DFT results

| Compound | Space group | Case | Method | Result | experiment |
|---|---|---|---|---|---|
| Y4Hf3O12 (yttrium hafnium oxide) | P-1, No. 2 | H_i | r2SCAN with HSE06 band edges | transition level above valence band (+1/-1) 3.50 eV; transition level below conduction band (+1/-1) 2.62 eV | - |
| Na2LiMgH5 (sodium lithium magnesium hydride) | Cmc21, No. 36 | - | HSE06 | calculated band gap 3.75 eV | - |
| C8H4N2 | P21/c, No. 14 | - | r2SCAN+rVV10 | electron density of states mass 3.1 m_e; effective density of conduction states at 300 K 1.4e+20 per cm³; distance to the next conduction band 0.01 eV; hole mass 2.3 m_e; hole density of states mass 2.3 m_e; effective density of valence states at 300 K 8.5e+19 per cm³ | - |
| Cl3FRbSb | P1, No. 1 | - | PBEsol | lowest optical phonon at the zone centre (negative if imaginary) 39.39 cm⁻¹; mean electronic relative permittivity 2.987; long-wavelength refractive index (mean over directions) 1.728 | - |
| GeLa4S3 | I4/mmm, No. 139 | - | r2SCAN+rVV10 | colour CIELAB (L*) 59; colour CIELAB (a*) 4; colour CIELAB (b*) 1; colour CIELAB (C*) 4 | - |
| MnGaSe3 (manganese gallium selenide) | Cmc21, No. 36 | - | r2SCAN+rVV10 | states at the Fermi level per eV per atom of its element (Mn 3d) 0.30; states at the Fermi level per eV per atom of its element (Ga 4s) 0.007; states at the Fermi level per eV per atom of its element (Ga 4p) 0.030; states at the Fermi level per eV per atom of its element (Se 4p) 0.29 | - |
| beta-iron tetraphosphide | C2/c, No. 15 | - | HSE06 | calculated least direct gap 1.85 eV; calculated band gap with spin-orbit coupling 1.72 eV | FeP4 (monoclinic, P21/c): band gap = 0.32 eV (300 K, thermal gap, twice the resistivity activation energy, resistivity vs temperature) |
| Heusler Fe2TiSn | Fm-3m | (100) surface, ending in 2 Fe over TiSn and, on the other side, ending in TiSn over 2 Fe | r2SCAN | mean surface energy 1.84 J/m²; mean tensile surface stress averaged over directions 3.0 N/m | - |
| CsKMn2Cl6 (cesium potassium manganese chloride) | C2/c, No. 15 | - | r2SCAN+U+rVV10 | mean field temperature 57 K; Curie Weiss temperature -57 K | - |
| aluminium titanate | Pnnm, No. 58 | - | HSE06 | lattice constant a 7.834 Å; lattice constant b 8.201 Å; lattice constant c 5.812 Å; density 3.235 g/cm³; mean distance to the nearest neighbour 1.822 Å; shortest distance from Ti to its first shell of neighbours 1.770 Å | Al2TiO5 (orthorhombic, Cmcm): density = 3.62 g/cm³ |
| BaMg2Se3 (barium magnesium selenide) | Immm, No. 71 | temp. 600 K | r2SCAN+rVV10 | lattice thermal conductivity within one 100 nm grain (a) 1.0 W/(m K); lattice thermal conductivity within one 100 nm grain (b) 1.3 W/(m K); lattice thermal conductivity within one 100 nm grain (c) 0.66 W/(m K) | - |
| Ba3LaYS6 (barium lanthanum yttrium sulfide) | R-3c, No. 167 | temp. 600 K | r2SCAN+rVV10 | frequency below which heat is carried in 100 nm grains (50%) 44 cm-1; frequency below which heat is carried in 100 nm grains (90%) 158 cm-1 | - |